compound  symmetry  case  functional  result
cubic ScCu4Cd  No. 216  (110) in-plane biaxial strain of +1.2%  r²SCAN  lowest zone-center optical phonon frequency (negative if imaginary) 111.2 cm-1
rhombohedral Nb2AuC  No. 166  (10-10) in-plane biaxial strain of +0.5%  GGA-PBEsol  lowest zone-center optical phonon frequency (negative if imaginary) 75.75 cm-1
NaMgZnBO3Br2  R3  -  GGA-PBEsol  lowest zone-center optical phonon frequency (negative if imaginary) 34.94 cm-1; orientationally averaged electronic relative permittivity ε_r,∞ 2.641; orientationally averaged refractive index in the long-wavelength limit 1.625; extraordinary minus ordinary refractive index 0.021
trigonal ordered Cd0.75Hg0.25S0.25Te0.75  No. 156  -  PET-MAD-S 1.6+D3(BJ) (machine-learned potential)  lowest zone-center optical phonon frequency (negative if imaginary) 17.46 cm-1; mean phonon thermal conductivity κ_ph at a temperature of 300 K 1.327 W/m-K; κ_ph(300 K) perpendicular to the c axis 1.421 W/m-K; lattice thermal conductivity in the c direction at 300 K 1.139 W/m-K; Tr(κ_L)/3 at 300 K with zero isotopic mass variance 1.335 W/m-K
α-carbon monoxide  No. 198  pressure: 1 GPa  PET-OMat-S+D3(BJ) (machine-learned potential)  lowest zone-center optical phonon frequency (negative if imaginary) 103.3 cm-1
Cd2AsI  I-42d  -  optB88-vdW  lowest zone-center optical phonon frequency (negative if imaginary) 18.04 cm-1
NaAuF2  P63/mmc  -  vdW-DF  lowest zone-center optical phonon frequency (negative if imaginary) -44.98 cm-1
tetragonal Ca3STe2  No. 139  -  PET-OMat-S (machine-learned potential)  lowest zone-center optical phonon frequency (negative if imaginary) 50.81 cm-1
hexagonal GaB2  No. 191  at the lattice parameters of AlB2  HSE06  lowest zone-center optical phonon frequency (negative if imaginary) 188.4 cm-1
Co2AlGe2  P-3m1  -2% biaxial strain in the (0001) plane  PET-OMat-S (machine-learned potential)  lowest zone-center optical phonon frequency (negative if imaginary) 149.4 cm-1
cubic ordered Rb0.5K0.5Br  No. 225  at the lattice parameters of RbKCl2  GGA-PBEsol  lowest zone-center optical phonon frequency (negative if imaginary) 110.3 cm-1
ZnSnF6  R-3  -  GGA-PBEsol  lowest zone-center optical phonon frequency (negative if imaginary) 104.6 cm-1; orientationally averaged electronic relative permittivity ε_r,∞ 2.397; orientationally averaged refractive index in the long-wavelength limit 1.548; extraordinary minus ordinary refractive index 0.013